Computed values

Within r2SCAN, CaNiSi2 in Cmcm is found to have a volume of the conventional unit cell (16 atoms) of 266.7 Å³. Ni3InSn2 in P6/mmm was studied in vdW-DF-cx, where its volume of the conventional unit cell equals 103.7 Å³, its number of formula units Z equals 1 and its volume per atom equals 17.28 Å³. Within PET-OMat-S (machine-learned potential), rhombohedral chromium(III) sulfide (remark: not the ground state) is found to have a volume of the conventional unit cell (hexagonal axes, Z = 6) of 511.5 Å³. fcc palladium was studied in PBEsol, where its volume of the conventional unit cell equals 58.10 Å³ and its number of atoms in the cell equals 4. Within r2SCAN, ScZrInN in P63mc is found to have a volume of the conventional unit cell (Z = 2) of 138.5 Å³. Within r2SCAN, La8Sc7HfO24 in P-1, no. 2 is found to have a volume of the conventional unit cell (40 atoms) of 536.4 Å³. LaRhGe in I4_1md, no. 109 was studied in PBEsol, where its volume of the conventional unit cell (12 atoms) equals 263.6 Å³. Within r2SCAN+rVV10, Hg3Mn2Se3 in P-3m1, no. 164 is found to have a volume of the conventional unit cell (Z = 1) of 186.6 Å³ and a volume per atom of 23.32 Å³. Ge3As6S in C2/m, no. 12 was studied in r2SCAN+rVV10, where its volume of the conventional unit cell (40 atoms) equals 955.2 Å³. TiCuAl in P3m1 was studied in EAM (force field), where its volume of the conventional unit cell (Z = 1) equals 47.20 Å³. Within MACE-MPA-0 (machine-learned potential), epsilon-titanium monoxide is found to have a volume of the conventional unit cell of 61.82 Å³, a number of atoms in the cell of 6 and a volume per atom of 10.30 Å³. Within r2SCAN+rVV10, Tl3NbTe4 in I-43m is found to have a volume of the conventional unit cell (16 atoms) of 566.4 Å³. Within HSE06, Rb2PtC2 in P-3m1, no. 164 is found to have a volume of the conventional unit cell of 133.6 Å³ and a number of formula units Z of 1. Within r2SCAN, MgPd6Zn in P4/mmm, no. 123 is found to have a volume of the conventional unit cell of 118.8 Å³ and a number of atoms in the cell of 8. Ba3Mg3In2Ga in P-62m was studied in mBEEF, where its volume of the conventional unit cell equals 294.9 Å³ and its number of formula units Z equals 1. Within r2SCAN, Rb4BiPu3O12 in I4/mmm, no. 139 is found to have a volume of the conventional unit cell (Z = 2) of 650.4 Å³.